With PBE+D3, we obtain for Sb [Im-3m, no. 229] a cell volume V (2 atoms) of 54.25 Å³ and a volume per atom of 27.12 Å³.
Calculations on La2LuNbO7 [Ama2] with DFT (LDA) yield a cell volume V (44 atoms) of 590.7 Å³.